We ran r2SCAN on a (010)-oriented surface of SrGa2S4 (strontium thiogallate) (Cccm, orthorhombic) (terminated by a half-occupied layer of Sr, with S beneath, from the bulk band edges) and found that its CBM depth below vacuum is 1.46 eV.
We ran r2SCAN on Ag5SbO4 (C2/m) and found that its enthalpy of formation is -0.55 eV per atom.
We ran SG4 on Lu2NiGa (P4/mmm) and found that its cell volume per atom is 19.0 A^3/atom.
We ran r2SCAN+rVV10 on TlCl2 (I4_1/a, tetragonal) and found that its maximum phonon frequency is 295 cm⁻¹, its highest zone-center longitudinal optical phonon frequency is 295 cm⁻¹, its average phonon wavenumber is 115 cm⁻¹, its Debye temperature from the mean lattice vibrational frequency is 220 K, its largest phonon DOS gap is 119 cm⁻¹ and its zero-point energy is 21.3 meV per atom.